| Formula | Space group | Theory | Calculated E_g^dir [eV] | Calculated band gap with SOC [eV] |
|---|---|---|---|---|
| triclinic K4Nb2Si8O23 | P-1 | hybrid DFT (HSE06) | 5.74 | 5.74 |